| Crystal | Theory | Remark | Result |
|---|---|---|---|
| Ru(0001)/Ta2O5(111) interface | r2SCAN+rVV10 with HSE06 band edges | - | n-type Schottky barrier 1.09 eV |
| GaN channel with an Al0.5Be0.5O1.07N0.12 dielectric | r2SCAN with hybrid band edges | a learned potential made the glass; this method failed a lab check: barrier for electrons | CBO (Al0.5Be0.5O1.07N0.12 minus GaN) 2.50 eV |
| MoSe2 monolayer in contact with Ru(10-11) | r2SCAN+rVV10 with HSE06 band edges | this method failed a lab check: a barrier's change between two contacts, against spectra | n-type Schottky barrier 0.842 eV; p-type Schottky barrier 0.963 eV |
| film of hexagonal NiSb(10-10) on tetragonal HfO2(001) | r2SCAN+rVV10 with HSE06 band edges | this method failed a lab check: a barrier's change between two metals on one substrate | n-type Schottky barrier 2.46 eV; p-type Schottky barrier 3.85 eV |
| film of TaN(10-10) [P-6m2] on cubic TiNiSn(100) | r2SCAN+rVV10 with HSE06 band edges | this method failed a lab check: a barrier's change between two metals on one substrate | n-type Schottky barrier 0.233 eV; p-type Schottky barrier 0.362 eV |
| Pm-3m Cu3Au(100) on P4/mmm Ca3BN3(110) | r2SCAN+rVV10 with HSE06 band edges | this method failed a lab check: a barrier's change between two metals on one substrate | n-type Schottky barrier 0.46 eV; p-type Schottky barrier 0.83 eV |
| GaTe monolayer in contact with Ru(10-11) | r2SCAN+rVV10 with HSE06 band edges | this method failed a lab check: a barrier's change between two contacts, against spectra | n-type Schottky barrier 0.756 eV; p-type Schottky barrier 1.37 eV |
| amorphous Tm0.7Al0.3O1.29N0.14 on GaN | r2SCAN with hybrid band edges | a learned potential made the glass; this method failed a lab check: barrier for electrons; 4f levels left out | CBO (Tm0.7Al0.3O1.29N0.14 minus GaN) 1.482 eV |